DFT results

DFT-PBEsol gives WCr2 (P6_3/mmc, no. 194) a unit cell volume of 152.9 Å³, a number of formula units Z of 4 and a volume per atom of 12.74 Å³.
DFT-r2SCAN predicts that C54 NbSi2 has a unit cell volume (24 atoms) of 352.3 Å³.
DFT-PBEsol gives V2MoNi (P4/mmm, no. 123) a unit cell volume of 51.53 Å³, a number of atoms in the cell of 4 and a volume per atom of 12.88 Å³.
vdW-DF gives Sr2VInAl2S8 (P-42m, no. 111) a unit cell volume of 368.7 Å³ and a number of atoms in the cell of 14.
DFT-r2SCAN gives GdGaGe (P3m1) a unit cell volume of 64.20 Å³ and a number of atoms in the cell of 3.
r2SCAN+rVV10 predicts that β-PbO2 (P42/mnm) has a unit cell volume (6 atoms) of 85.03 Å³.
MACE-MPA-0 (machine-learned potential) gives TaVSe5 (I4mm, no. 107) a unit cell volume (14 atoms) of 523.7 Å³ and a volume per atom of 37.41 Å³.
DFT-r2SCAN gives ScIn2BN4 (C2/m) a unit cell volume (16 atoms) of 175.3 Å³ and a volume per atom of 10.96 Å³.
r2SCANh predicts that monoclinic AgO has a unit cell volume (Z = 4) of 108.2 Å³.
r2SCAN+U gives CuCrF6 (P-31c, no. 163) a unit cell volume (Z = 2) of 170.2 Å³.
r2SCAN+rVV10 gives Ho6MnTe2 (P-62m) a unit cell volume (Z = 1) of 237.2 Å³ and a volume per atom of 26.35 Å³.
r2SCAN+rVV10 gives tetragonal scheelite BiVO4 a unit cell volume of 301.7 Å³ and a number of atoms in the cell of 24.
DFT-r2SCAN predicts that CrN (P-6m2, no. 187) has a unit cell volume of 16.98 Å³, a number of atoms in the cell of 2 and a volume per atom of 8.490 Å³.
rigid-ion Morse (force field) gives GeSiO4 (I4_1md, no. 109) a unit cell volume of 213.5 Å³, a number of formula units Z of 4 and a volume per atom of 8.894 Å³.
GAM predicts that Mg2LaTaO6 (R-3, no. 148) has a unit cell volume (hexagonal axes) of 395.8 Å³ and a number of atoms in the cell of 30.
HSEsol gives Sn2Ge7Si2 (P42/ncm) a unit cell volume (44 atoms) of 1056 Å³.